{"formula": "RbVO₃ (120) surface", "sg": "Pbcm, orthorhombic", "case": "outermost layer 2 O, subsurface O", "xc": "r2SCAN", "surface energy per unit area [J m⁻²]": 0.24}
{"formula": "Y2Sc2O", "sg": "P4/mmm", "case": "(110) surface, ending in half a plane of Sc2O over 2 Y", "xc": "r2SCAN", "isotropic surface stress f (tensile positive) [N/m]": 1.1}